monoclinic CuTaTe2 (P2_1/m, no. 11); r2SCAN; ε″ (interband, 3 eV) 13; ε″ (interband, 5 eV) 12
orthorhombic Ca5Al2Sb6 (Pbam, no. 55), free holes; r²SCAN + spin-orbit coupling (remark: The undoped crystal's own electrons and holes change the coefficient by 10 μV/K or more up to 10¹⁹ per cm³ at 600 K and up to 10²⁰ at 900 K, and the second set's often at heavier doping and lower temperature too. Those values hang on the gap, and on giving electrons and holes the same relaxation time. r2SCAN usually makes a gap too narrow. HSE06 gives these bands a gap of 0.55 eV); peak τ-scaled power factor σS²/τ at room temperature 11 ×10¹⁰ W/(m K² s); peak τ-scaled power factor σS²/τ at 600 K 19 ×10¹⁰ W/(m K² s); peak τ-scaled power factor σS²/τ at 900 K 23 ×10¹⁰ W/(m K² s)